At the r²SCAN+rVV10 level, Cu2MoSe4 in P-42m (absolute temperature 300 K) shows a lattice thermal conductivity along the a axis of 6.7 W m⁻¹ K⁻¹, a κ_L along b of 6.7 W m⁻¹ K⁻¹ and a κ_L along c of 1.2 W m⁻¹ K⁻¹.
At the r²SCAN+rVV10 level, CuIn5Se8 in P-42m (absolute temperature 300 K) shows a lattice component of thermal conductivity (κ_l) of 3.2 W m⁻¹ K⁻¹, an isotopically pure κ_ph of 3.3 W m⁻¹ K⁻¹, a κ_lat (grain size 100 nm) of 2.0 W m⁻¹ K⁻¹, a lattice thermal diffusivity of 2.3 mm²/s, a C_V of 1.44 MJ/(m³ K) and a heat-capacity-weighted mean anharmonic linewidth relative to frequency (%) of 1.4.